With hybrid DFT (HSE06), we obtain for NiAu2Ga (Pmmm) a unit cell volume (4 atoms) of 60.71 Å³ and a volume per atom of 15.18 Å³.
Calculations on CeFeO3 (Pnma) with DFT (r2SCAN) yield a unit cell volume (Z = 4) of 238.2 Å³.
Calculations on orthorhombic Ca₃GeO (Imma, no. 74) with vdW-DF3-opt1 yield a volume of the unit cell of 406.5 Å³, a number of formula units Z of 4 and a volume per atom of 20.32 Å³.
Calculations on CdSb-type zinc monoantimonide with DFT-PBE yield a volume of the conventional unit cell of 403.5 Å³, a number of formula units Z of 8 and a volume per atom of 25.22 Å³.
Calculations on monoclinic TiAl₂Ac₃O₉ (C2/m, no. 12) with r²SCAN+U yield a unit cell volume (30 atoms) of 360.3 Å³.
Calculations on ZnGaF5 (P-1) with DFT (r2SCAN) yield a conventional cell volume of 158.2 Å³, a number of atoms in the cell of 14 and a volume per atom of 11.30 Å³.
With DFT (r2SCAN), we obtain for Ti2GaN (P63/mmc) a unit cell volume of 103.1 Å³ and a number of atoms in the cell of 8.
With r²SCAN+rVV10, we obtain for KLaCu2Sb2S6 (Pmn21) a cell volume of 541.4 Å³ and a number of formula units Z of 2.
With hybrid DFT (HSE06), we obtain for cubic Pt₆Mg₂C (Fm-3m, no. 225) a conventional cell volume of 520.2 Å³ and a number of formula units Z of 4.
With PET-OMat-S (machine-learned potential), we obtain for Ti5MoC6 (C2/m) a cell volume V (Z = 2) of 244.1 Å³ and a volume per atom of 10.17 Å³.
Calculations on 2H-stannic sulfide with rVV10 yield a unit-cell volume (Z = 1) of 70.77 Å³ and a volume per atom of 23.59 Å³.
Calculations on tetragonal lanthanum monotelluride (LaTe) (I4/mmm, no. 139) with DFT-PBE yield a unit cell volume (Z = 2) of 137.5 Å³.
With r²SCANh, we obtain for orthorhombic Ga₂SeS₂ (Imm2, no. 44) a cell volume V (10 atoms) of 228.6 Å³.
With hybrid DFT (HSE06), we obtain for monoclinic Co₄NbTi₃Si₄ (Pm, no. 6) a cell volume V (Z = 1) of 171.2 Å³ and a volume per atom of 14.26 Å³.
With hybrid DFT (HSE06), we obtain for tetragonal SnMnAg₂S₄ (I-42m, no. 121) a unit-cell volume of 331.4 Å³, a number of atoms in the cell of 16 and a volume per atom of 20.71 Å³.
Calculations on Pb2TeSe6 (C2/m) with rev-vdW-DF2 yield a unit cell volume (Z = 2) of 502.0 Å³.
With DFT-PBEsol, we obtain for orthorhombic Ir₃Ru (Cmmm, no. 65) a cell volume V (8 atoms) of 110.9 Å³ and a volume per atom of 13.86 Å³.
Calculations on hexagonal hafnium diboride with PBE+SOC yield a unit-cell volume of 29.83 Å³, a number of atoms in the cell of 3 and a volume per atom of 9.945 Å³.
Calculations on Mg2Sn2Sb3N (C2) with DFT (r2SCAN) yield a unit cell volume of 442.7 Å³ and a number of atoms in the cell of 16.
Calculations on monoclinic hexavanadium tridecaoxide (V₆O₁₃) (C2/m, no. 12) with B3LYP yield a unit cell volume (Z = 2) of 444.2 Å³.
With DFT (r2SCAN), we obtain for hexagonal Pd₃Ru₃Ge₂Si (P-6, no. 174) a volume of the conventional unit cell of 131.2 Å³ and a number of formula units Z of 1.
With DFT (LDA), we obtain for trigonal Ga₂InAsSb₂ (P3m1, no. 156) a unit cell volume (6 atoms) of 167.4 Å³.
With DFT (r2SCAN), we obtain for CsRbLi2Zn2O4 (C222) a volume of the conventional unit cell (20 atoms) of 292.4 Å³.
With DFT (LDA), we obtain for tetragonal Ir₂FeCr (I-4m2, no. 119) a unit cell volume of 97.83 Å³ and a number of atoms in the cell of 8.